Q: What does r²SCAN give for InGaBAs3 (space group Cm)?
A: The cell volume is 252.0 Å³ and the number of formula units Z is 2.

Q: What does PET-OMAD-S+D3(BJ) (machine-learned potential) give for hexagonal Ga₄Se₃S (space group P6₃mc)?
A: The unit cell volume is 355.4 Å³ and the number of formula units Z is 2.

Task: estimate the r²SCAN+D3(BJ) result for TaW2 (space group Cmmm).
Answer: conventional cell volume 195.3 Å³ and number of atoms in the cell 12

Task: estimate the MACE-MPA-0 (machine-learned potential) result for monoclinic iron tantalum oxide (FeTaO₄) (space group P2₁/c) (remark: not the ground state).
Answer: unit cell volume 138.1 Å³ and number of atoms in the cell 12

Task: estimate the r²SCAN result for hexagonal intermetallic Mg₂In (space group P6̄2m).
Answer: cell volume (Z = 3) 203.7 Å³

Task: estimate the r²SCAN result for monoclinic intermetallic Co₂Ru₅ (space group C2/m).
Answer: unit cell volume (140 atoms) 1789 Å³ and volume per atom 12.78 Å³

Task: estimate the r²SCAN result for cubic intermetallic HfNi₄Pd (space group F4̄3m).
Answer: cell volume V 301.9 Å³, number of atoms in the cell 24 and volume per atom 12.58 Å³

Task: estimate the PET-OMat-S (machine-learned potential) result for rhombohedral intermetallic Li₃Al₂ (space group R3̄m).
Answer: conventional cell volume (hexagonal axes, 15 atoms) 241.5 Å³

Q: What does PET-MAD-S 1.6 (machine-learned potential) give for Ca2ZnN2 (space group I4/mmm)?
A: The conventional cell volume is 159.4 Å³ and the number of atoms in the cell is 10.

Q: What does r²SCAN give for Zr3CoNiPdAl3 (space group P-6)?
A: The unit cell volume is 147.4 Å³ and the number of atoms in the cell is 9.

Q: What does r²SCAN give for tetragonal Ac₄O₄Br₃Cl (space group I4mm)?
A: The volume of the conventional unit cell is 553.2 Å³ and the number of atoms in the cell is 24.

Q: What does PBEsol give for Sc3PtCd5 (space group P-6)?
A: The volume of the conventional unit cell (9 atoms) is 181.3 Å³.